DFT results

Task: estimate the DFT-r2SCAN result for Zn2Ir (P4/mmm, No. 123).
Answer: energy above hull 28 meV/atom, cohesive energy 3.62 eV/atom, states at Fermi level 0.31 per eV per atom, unenhanced Sommerfeld coefficient 2.22 mJ/(mol K²), density 10.69 g/cm³ and formation energy with spin-orbit coupling -0.260 eV/atom

Task: estimate the r²SCAN+rVV10, harmonic, at constant volume result for W2Ti3N6 (R-3m, No. 166).
Answer: harmonic heat capacity at 298 K by r2SCAN 201 J/(mol K)

Q: What does PBEsol+DMFT give for the Ga2Co2Sr (100) surface (P4/nmm, No. 129) (10.4 Å thin film)?
A: The electronic heat capacity coefficient γ is 23.735 mJ/(mol K²).

Q: What does PBEsol+DMFT give for IrCrSe (Cmcm, No. 63)?
A: The electronic heat capacity coefficient γ is 3.957 mJ/(mol K²).

Task: estimate the PBEsol+DMFT result for Sc3CoIn2 (P4/mmm).
Answer: electronic heat capacity coefficient γ 15.036 mJ/(mol K²)

Experimentally, NbSe2 (P63/mmc) has a standard entropy of 103.5 J/(mol K) (298.15 K).
Q: What does r²SCAN+rVV10 give for 2H-NbSe2?
A: The vibrational entropy (50 K) is 8.4 J/(mol K), the vibrational entropy (100 K) is 30.0 J/(mol K), the vibrational entropy (200 K) is 69.0 J/(mol K), the vibrational entropy (298 K) is 96.0 J/(mol K), the vibrational entropy (600 K) is 146.4 J/(mol K) and the vibrational entropy (1000 K) is 184.2 J/(mol K).

Q: What does PBEsol+DMFT give for V2Mn2FeAl (Cmcm)?
A: The electronic heat capacity coefficient γ is 56.430 mJ/(mol K²).

Q: What does DFT-r2SCAN give for Al10Ni2La (Cmcm, No. 63)?
A: The energy above hull is 48 meV/atom, the cohesive energy is 4.14 eV/atom, the states at Fermi level is 0.49 per eV per atom, the unenhanced Sommerfeld coefficient is 14.9 mJ/(mol K²) and the density is 4.20 g/cm³.

Task: estimate the PBEsol+DMFT result for Al4Rh (R-3m, No. 166).
Answer: electronic heat capacity coefficient γ 6.965 mJ/(mol K²)

Q: What does r²SCAN+rVV10 give for amorphous Y49Zr30Hf21 oxide (remark: a learned potential made the glass)?
A: The vibrational entropy at 300 K is 2.48 k_B per atom and the zero-point energy is 63.5 meV/atom.

Task: estimate the DFT-r2SCAN result for Y6C3Cl5 (C2/m, No. 12).
Answer: energy above hull 0.0 meV/atom, cohesive energy 5.56 eV/atom, states at Fermi level 0.16 per eV per atom, unenhanced Sommerfeld coefficient 5.3 mJ/(mol K²) and density 4.17 g/cm³

Task: estimate the r²SCAN+U result for MoCaF5 (C2/c, No. 15).
Answer: isochoric heat capacity (50 K) 35.0 J/(mol K), isochoric heat capacity (100 K) 80.5 J/(mol K), isochoric heat capacity (200 K) 128.8 J/(mol K), isochoric heat capacity (298 K) 149.1 J/(mol K), isochoric heat capacity (600 K) 167.3 J/(mol K) and isochoric heat capacity (1000 K) 171.5 J/(mol K)

Task: estimate the r²SCAN+rVV10, harmonic, at constant volume result for AlCdSbTe (R3m, No. 160).
Answer: harmonic heat capacity at 298 K by r2SCAN 94.0 J/(mol K)

Task: estimate the r²SCAN+rVV10 result for melt-quenched amorphous HfSiYOxNy (Hf:Si:Y = 59:23:18, O:N = 76:24) (remark: a learned potential made the glass).
Answer: vibrational entropy at 300 K 2.30 k_B per atom and zero-point energy 74.9 meV/atom

Q: What does DFT-r2SCAN give for GaZn8 (I4/mmm, No. 139)?
A: The energy above hull is 44 meV/atom, the cohesive energy is 1.58 eV/atom, the states at Fermi level is 0.27 per eV per atom, the unenhanced Sommerfeld coefficient is 5.76 mJ/(mol K²) and the density is 7.46 g/cm³.

Q: What does PBEsol+DMFT give for PdCoLaSb2 (P4/nmm, No. 129)?
A: The electronic heat capacity coefficient γ is 6.635 mJ/(mol K²).